formula & symmetry & functional & isochoric specific heat at 298 K [J/(g K)] \\
\hline
Na2AlO4H4Cl & P4/nmm & DFT-r2SCAN & 1.09 \\
K2SiS3 (potassium metathiosilicate) & C2/m & r²SCAN+rVV10 & 0.657 \\
V2AuO6 & P-1 & r²SCAN+U & 0.420 \\
SnK6Br8 & R-3 & r²SCAN+rVV10 & 0.370 \\
Cu2InAlSeS3 & P1 & DFT-r2SCAN & 0.406 \\
LiZnPO4 & Pna21 & DFT-r2SCAN & 0.693 \\
CoTa2F12 & P-1 & r²SCAN+U+rVV10 & 0.469 \\